Cs4Na2Y2(O2)F10 (Fmmm) / BSE on r²SCAN / X-ray linear dichroism (XLD) at the oxygen K edge: 17.12 Mb / BSE core-exciton binding energy of the first O K-edge peak: 5.0 eV